| formula | theory | remark | result |
|---|---|---|---|
| V3B4(112) covered by Nb(110) | r²SCAN+rVV10 | - | interfacial work of separation 5.20 J m-2; shortest distance across the interface 2.27 Å; ΔΦ (Nb relative to V3B4) -0.05 eV |
| AlF3(0001) covered by Nb2AlC(0001) | r²SCAN+rVV10 | this method failed a lab check: work of separation | interfacial work of separation 1.92 J m-2 |
| CaO(100) covered by Nb21S8(100) | r²SCAN+rVV10 | this method failed a lab check: work of separation | interfacial work of separation 1.34 J m-2 |
| GaAs(110) covered by MgAl2O4(110) | r²SCAN+rVV10 | - | interfacial work of separation 1.12 J m-2; shortest distance across the interface 1.94 Å; interface dipole -1.21 eV |
| SiSe2(110) covered by CaGa4O7(100) | r²SCAN+rVV10 | - | interfacial work of separation 0.311 J m-2; shortest distance across the interface 3.01 Å; interface dipole 0.489 eV |
| I4/mmm Cs2HgO2(001) on F-43m AlP(100) | r²SCAN+rVV10 | - | interfacial work of separation 0.571 J m-2; shortest distance across the interface 1.69 Å; interface dipole -1.43 eV |
| TeO2(110) covered by HfSe2(0001) | r²SCAN+rVV10 | - | interfacial work of separation 0.197 J m-2; shortest distance across the interface 3.40 Å; interface dipole -0.104 eV |
| CsICl2(11-20) covered by ScAs(100) | r²SCAN+rVV10 | this method failed a lab check: work of separation | interfacial work of separation 0.74 J m-2 |
| Pm-3m VIr3(111) on Fm-3m Al(111) | r²SCAN+rVV10 | - | interfacial work of separation 5.30 J m-2; shortest distance across the interface 2.54 Å; ΔΦ (VIr3 relative to Al) 1.19 eV |
| Ir(001) on Ti-ended TiB2(0001) (aluminium diboride structure) | r²SCAN+rVV10 | - | interfacial work of separation 7.39 J m-2; W_adh (upper limit 2 × metal surface energy) 7.11 J m-2; equilibrium contact angle 0 degrees; equilibrium interface separation d_eq 2.08 Å |
| F-43m LuNiSb(110) on Fm-3m K2O(110) | r²SCAN+rVV10 | - | interfacial work of separation 2.08 J m-2; shortest distance across the interface 2.05 Å; interface dipole 3.56 eV |
| 2L-HfTe3 | r²SCAN+rVV10 | this method failed a lab check: work of separation | work of adhesion 0.381 J m-2 |
| rhombohedral Al2O3(0001) covered by Pt(111) | r²SCAN+rVV10 | this method failed a lab check: work of separation | interfacial work of separation 1.79 J m-2 |
| Li2Se(110) covered by cubic CdS(110) | r²SCAN+rVV10 | - | interfacial work of separation 1.09 J m-2; shortest distance across the interface 2.44 Å; interface dipole 0.749 eV |
| InGaP2(100) [zincblende (110)] covered by ScSb(100) | r²SCAN+rVV10 | this method failed a lab check: work of separation | interfacial work of separation 0.659 J m-2 |
| Li2AgSb(100) covered by Ba3In2O6(001) | r²SCAN+rVV10 | - | interfacial work of separation 1.08 J m-2; shortest distance across the interface 1.77 Å; interface dipole -0.762 eV |
| Ag(111)/YF3(111) interface | r²SCAN+rVV10 | this method failed a lab check: a work of adhesion's change between two substrates | interfacial work of separation 0.460 J m-2; W_adh (upper limit 2 × metal surface energy) 0.459 J m-2; equilibrium contact angle 129 degrees |
| WSi2(101) covered by Mo2N(100) | r²SCAN+rVV10 | - | interfacial work of separation 3.14 J m-2; shortest distance across the interface 2.38 Å; ΔΦ (Mo2N relative to WSi2) -1.16 eV |
| Cu3Au(111)/LiGaO2(010) interface | r²SCAN+rVV10 | this method failed a lab check: a work of adhesion's change between two substrates | interfacial work of separation 1.12 J m-2; W_adh (upper limit 2 × metal surface energy) 1.12 J m-2; equilibrium contact angle 108 degrees |
| InP(100) covered by CdGeAs2(100), lattice match 2 | r²SCAN+rVV10 | - | interfacial work of separation 1.86 J m-2; shortest distance across the interface 2.36 Å; interface dipole 0.190 eV |
| IrP3(110) covered by Hf5Ge3(10-10) | r²SCAN+rVV10 | this method failed a lab check: work of separation | interfacial work of separation 3.85 J m-2 |
| Cu(110) covered by Pt6Si5(001), lattice match 4 | r²SCAN+rVV10 | - | interfacial work of separation 3.00 J m-2; shortest distance across the interface 2.29 Å; ΔΦ (Pt6Si5 relative to Cu) 0.574 eV |
| MoP(10-10) covered by Ta(110) | r²SCAN+rVV10 | - | interfacial work of separation 4.93 J m-2; shortest distance across the interface 2.38 Å; ΔΦ (Ta relative to MoP) -0.430 eV |
| Pm-3m HoTl(110) on P42/mnm TiO2(110) | r²SCAN+rVV10 | this method failed a lab check: work of separation | interfacial work of separation 2.28 J m-2 |
| RuAl(110)/Mo2N(101) interface | r²SCAN+rVV10 | the interface didn't stay intact; this method failed its lab check | interfacial work of separation 4.00 J m-2; W_adh (upper limit 2 × metal surface energy) 4.00 J m-2; equilibrium contact angle 61 degrees |
| Y2O3(110) covered by AgCl(110) | r²SCAN+rVV10 | - | interfacial work of separation 1.31 J m-2; shortest distance across the interface 2.18 Å; interface dipole 2.47 eV |
| triclinic HfZrO4(001) [baddeleyite (001)] covered by Cu(100) | r²SCAN+rVV10 | this method failed a lab check: work of separation | interfacial work of separation 1.30 J m-2 |
| BeO(10-10) covered by tetragonal BaTiO3(210) | r²SCAN+rVV10 | - | interfacial work of separation 1.67 J m-2; shortest distance across the interface 1.60 Å; interface dipole -0.64 eV |
| Ba3V2O8(01-12) covered by ZnSnP2(110) | r²SCAN+rVV10 | - | interfacial work of separation 0.92 J m-2; shortest distance across the interface 2.12 Å; interface dipole 1.96 eV |
| AlP(110) covered by Sb2Te3(0001) | r²SCAN+rVV10 | - | interfacial work of separation 0.34 J m-2; shortest distance across the interface 2.93 Å; interface dipole -0.61 eV |
| CaSc2O4(001) covered by PtSe2(0001) | r²SCAN+rVV10 | this method failed a lab check: work of separation | interfacial work of separation 0.47 J m-2 |
| Fm-3m RbBr(100) on F-43m GaP(100) | r²SCAN+rVV10 | - | interfacial work of separation 0.29 J m-2; shortest distance across the interface 2.60 Å; interface dipole -1.32 eV |